Formula; Space group; System; Functional; Remark; Result
monoclinic Y2ZnO4; C2/m; lithium substituting for zinc, Δμ at the growth limit of lowest defect ΔH_f; r²SCAN with HSE06 band edges; -; formation energy with Fermi level in mid gap -0.38 eV
Cu2ZnSiSe4; Pmn21; -; r²SCAN; -; "field gradient Vzz (Cu) -1.61 ×10²¹ V/m²; field gradient's asymmetry (Cu) 0.73; quadrupole coupling size (Cu) 8.56 MHz; highest NQR line (Cu) 4.64 MHz; field gradient Vzz (Zn) 1.22 ×10²¹ V/m²; field gradient's asymmetry (Zn) 0.72"
Mg2BiVO6; Cmcm; Se substituting for O (4-fold site), 1 in 24; optB86b-vdW; doubtful: it includes the strain energy of another functional's geometry; substitution energy 4.3 eV
monoclinic Fe5RuAl6; P2/m; -; r²SCAN; -; "shear modulus 98.5 GPa; Young's modulus 241 GPa; Poisson ratio 0.22; density 6.02 g/cm³; hydrostatic bulk modulus 143 GPa; universal anisotropy index 0.59"
Rb2AuInI6; P1; -; r²SCAN+rVV10; -; "electrons per atom (filled shells, In 5p) 1.7; electrons per atom (filled shells, I 5p) 5.4; band centre from the valence band top (filled shells, I 5p) -1.72 eV"
Ag4Cd2SiGeS8; Pm; -; HSE; -; "onset of strong absorption (10 per μm) 3.525 eV; reflectance at 589 nm 18.92 %; refractive index at 589 nm 2.540; extinction coefficient at 589 nm 0.006; refractive index at 193 nm 2.408; extinction coefficient at 193 nm 1.415"
Cu2InAlSe2S2; C2; -; r²SCAN; signs depend on the cell's orientation; "second-harmonic coefficient (d14) 21.6 pm/V; second-harmonic coefficient (d23) 16.0 pm/V; second-harmonic coefficient (d22) 10.5 pm/V; second-harmonic coefficient (d16) 3.68 pm/V"
cubic MgRhNiIn; F-43m; -; rVV10; -; lowest optical phonon at the zone centre (negative if imaginary) 137.8 cm⁻¹